First-principles data

At the PBEsol level, Ga2NP (P3m1) (fixed Ga2NAs cell) shows a lowest optical-branch frequency at the BZ center (negative for an imaginary mode) of 69.75 cm⁻¹.
At the r2SCAN level, rhombohedral KNbO3 (R3m) shows a m_e* in the ab plane of 1.1 m_e and an electron effective mass along [001] of 0.91 m_e.
At the r2SCAN level, SrIn (I4/mmm) shows a calculated E_g of 0.00 eV.
At the r²SCAN+rVV10 level, Ba3Sr2CaTe6 (C2/m) shows a one-dimensional r.m.s. amplitude of vibration of barium atoms at 0 K of 0.041 angstrom, a one-dimensional r.m.s. amplitude of vibration of strontium atoms at 0 K of 0.045 angstrom, a one-dimensional r.m.s. amplitude of vibration of calcium atoms at 0 K of 0.058 angstrom and a one-dimensional r.m.s. amplitude of vibration of tellurium atoms at 0 K of 0.042 angstrom.
According to r2SCAN, ScTaRu (Cmcm) has a magnitude of e²qQ/h at the Ta site of 987 MHz, a highest NQR transition frequency for Ta of 211 MHz, a principal component of the electric field gradient at the ruthenium site of 0.95 ×10²¹ V/m², a ruthenium electric field gradient (EFG) asymmetry parameter of 0.95, a magnitude of e²qQ/h at the Ru site of 10.5 MHz and a highest NQR transition frequency for Ru of 2.81 MHz.
According to HSE06, BaDy2PdO5 (P4/mbm) (remark: 4f levels left out) has a calculated E_g^dir of 4.04 eV.
According to r²SCAN+rVV10, amorphous As16S84 (remark: a learned potential made the glass) has a ρ of 2.37 g/cc.
At the r2SCAN level, La2Ge3Si (Imm2) shows a ΔE_f of -0.72 eV per atom.